Simulation summary

With HSE, we obtain for tetragonal KNaO4PTl (I-4, no. 82) a unit-cell volume (16 atoms) of 260.2 Å³.
Calculations on Th3Pd2Cu (P21/m) with r²SCAN yield a unit-cell volume (Z = 2) of 286.6 Å³.